First-principles data

DFT (r2SCAN) predicts that SrCu2AlSi (Imm2) has a colour parameter L* of 75, a redness (a*) of 1, a b* coordinate in CIELAB colour space of -3 and a chroma C* of 3.

DFT (r2SCAN) gives Ba2Pd6SiB (R-3m) a magnitude of the Pd quadrupole coupling constant of 136 MHz, a highest Pd NQR frequency of 40.7 MHz, an electric field gradient (EFG) V_zz at silicon nuclei of -5.18 ×10²¹ V/m², an asymmetry parameter η of the Si EFG tensor of 0.00, an electric field gradient (EFG) V_zz at boron nuclei of 0.33 ×10²¹ V/m² and an asymmetry parameter η of the B EFG tensor of 0.00.

DFT-PBEsol gives EuAs2O4I (P4/mmm) a lowest zone-centre optic mode frequency (negative when imaginary) of -205.7 cm-1.

DFT-PBEsol gives Cu4Cd2SnSiS2Se6 (Cm) (+3% [001] uniaxial strain) (remark: doubtful: the gap is so narrow that the bands may be crossed or inverted) a calculated lowest direct bandgap of 0.050 eV.

hybrid DFT (HSE06) gives a random alloy of Cu0.625Ag0.375AlS2 (I-42d) a calculated band gap with SOC of 3.01 eV and a calculated bowing parameter b of the energy gap of 0.59 eV.

rMS-RPBEl predicts that ZnMn2TiO6 (R3) (+0.75% biaxial strain in the (0001) plane) has a maximum spin magnetic moment on a single atom of 4.401 Bohr magnetons.

DFT (r2SCAN) gives WP2 (tungsten diphosphide) (C2/m) a single-crystal elastic constant C46 of 46.9 GPa.

DFT (r2SCAN) predicts that BaZn2(BO3)2 (P212121) has a bulk modulus of 77 GPa.

PBEsol+DMFT predicts that Ba2VSbO6 (Fm-3m) has a largest local d moment surviving at long times in the paramagnet of 1.970 Bohr magnetons and a largest instantaneous d-shell magnetic moment of 2.149 Bohr magnetons.

DFT (r2SCAN) gives Ni6Si2P (P-62m) a mean Bader effective charge Q_B of Ni of -0.08 e, a mean Bader effective charge Q_B of Si of 0.43 e and a mean Bader effective charge Q_B of P of -0.41 e.

DFT (r2SCAN) predicts that BaPtInSn2 (Imm2) has a Ba 5d PDOS at E_F (states/eV/Ba atom) of 0.37, a Pt 5d PDOS at E_F (states/eV/Pt atom) of 0.21, an In 5s PDOS at E_F (states/eV/In atom) of 0.12, an In 5p PDOS at E_F (states/eV/In atom) of 0.35, a Sn 5s PDOS at E_F (states/eV/Sn atom) of 0.057 and a Sn 5p PDOS at E_F (states/eV/Sn atom) of 0.39.

r2SCAN+rVV10 predicts that ScSi(111)/In4Sn3O12(01-1) has a shortest interatomic distance across the interface of 1.75 Å and an interfacial dipole of -0.42 eV.

r2SCAN with HSE06 band edges predicts that interstitial V in wolframite-type InVO4 (P2/c) (remark: further charges may be stable) has a (5+/4+) transition level above the valence band of 1.76 eV, a (4+/3+) transition level above the valence band of 1.91 eV and a (3+/2+) triple donor level above the valence band of 2.14 eV.

DFT (r2SCAN) gives ScZr2Ga6 (P6/mmm) a single-crystal elastic constant C11 of 224 GPa, a single-crystal elastic constant C12 of 80.5 GPa, a single-crystal elastic constant C13 of 67.8 GPa, a single-crystal elastic constant C33 of 121 GPa and a single-crystal elastic constant C44 of 74.4 GPa.

DFT (r2SCAN) predicts that La3Ni4As4 (Immm) has an occupation n_5d per La atom of 2.2, an occupation n_4f per La atom of 0.2, a centre of gravity of the occupied La 4f states with respect to the Fermi energy of -1.98 eV, an occupation n_3d per Ni atom of 8.9, a centre of gravity of the occupied Ni 3d states with respect to the Fermi energy of -1.83 eV and an occupation n_4s per As atom of 1.5.

DFT (r2SCAN) gives V8Cr4Ni3Si (Cmmm) a volume of 12 Å³ per atom.

r2SCAN+U predicts that MnRhGeO6 (P42nm) has an E_hull of 37 meV per atom and a mass density of 6.22 g/cc.

LAK predicts that CaC2 (calcium carbide) (I4/mmm) has a unit-cell parameter a of 3.887 Å and a unit-cell parameter c of 6.413 Å. Measurements on it find a = 3.87, c = 6.37 Å (C11, CaC2 type, form stable below 480 C).

DFT (r2SCAN) predicts that HfTiCuAl5 (Pmm2) has a calculated VBM–CBM gap of 0.0 eV.

r2SCAN+rVV10 shifted to the HSE06 gap gives ordered Cd0.25Zn0.75Te (P-43m) a long-wavelength refractive index of 2.72, a high-frequency dielectric constant ε_∞ of 7.39, a 589 nm refractive index of 3.09, a threshold energy for direct absorption of 1 per micrometer of 2.08 eV, a calculated energy difference ΔE (absorption onset minus band gap) of 0.03 eV and a threshold energy for direct absorption of 10 per micrometer of 3.17 eV.

r2SCAN+rVV10 gives ZnCl2 (Pna21) a shear modulus of 9.2 GPa, an elastic modulus of 23.1 GPa, a Poisson's ratio ν of 0.26, a mass density of 3.12 g/cc, a bulk modulus B of 15.6 GPa and a universal anisotropic index of 0.63. Experiment gives ZnCl2 (Pna21) a density of 2.98 g/cm³ (δ, calculated from lattice parameters). Experiment gives ZnCl2 (distorted CdI2 type) a bulk modulus of 45 GPa (high-pressure form).

DFT (r2SCAN) predicts that He migration by the interstitial mechanism in Ga2O3 (β-phase, charge 0) (remark: this method missed its lab check) has a migration barrier along [0 1 0] of 0.60 eV.

hybrid DFT (HSE06) gives Mo5O14 (P-1) a maximum absolute local magnetic moment on Mo (atomic-sphere integration) of 0.98 Bohr magnetons and a maximum absolute local magnetic moment on O (atomic-sphere integration) of 0.11 Bohr magnetons.

DFT (r2SCAN) gives ScZrAu2 (P4/mmm) a spectral width of the hyperbolic regime of 0.00 eV and a mean interband ε″ (800–2500 nm) of 35.

r2SCAN+rVV10 gives Y2O3(110)/CaCN2(01-12) an interfacial work of separation of 1.53 J/m2, a shortest interatomic distance across the interface of 2.32 Å and an interfacial dipole of -1.00 eV.

DFT (r2SCAN) predicts that Ni8PtAs2 (Cm) has a nearest-neighbour bond length d(Ni–As) of 2.28 Å and a nearest-neighbour bond length d(Ni–Pt) of 2.51 Å.

hybrid DFT (HSE06) gives Zr4CdGa (I422) (-2% [110] uniaxial strain) a lowest zone-centre optic mode frequency (negative when imaginary) of 97.34 cm-1.

DFT (r2SCAN) predicts that BaHfH6 (P2/c) has an E_hull of 0.0 meV per atom, a cohesive energy per atom of 3.28 eV atom⁻¹, a mass density of 5.92 g/cc and a formation energy with SOC of -0.478 eV atom⁻¹.

r2SCAN+rVV10 predicts that a random alloy of PbTe0.886S0.114 (Fm-3m) has an E_form of -0.5 eV atom⁻¹.

PET-OMAD-S (machine-learned potential) gives InGaB2As3Sb (Cm) an E_form of 0.1 eV atom⁻¹.

HSE06+SOC gives holes in Ag2Hf(PO4)2 (P-3) (remark: The holes are so heavy that they may hop rather than move in bands, which the calculation assumes) a thermopower S with 1e+18 carriers/cm³ at room temperature of 787 uV/K, a thermopower S with 1e+19 carriers/cm³ at room temperature of 588 uV/K, a thermopower S with 1e+20 carriers/cm³ at room temperature of 390 uV/K and a thermopower S with 1e+21 carriers/cm³ at room temperature of 192 uV/K.

DFT (LDA) predicts that BaMgTe2 (P4/mmm) (remark: doubtful: the cell and its end members may not have kept one structure) has an alloy formation enthalpy from the Fm-3m parent compounds BaTe and MgTe of 229.0 meV per atom.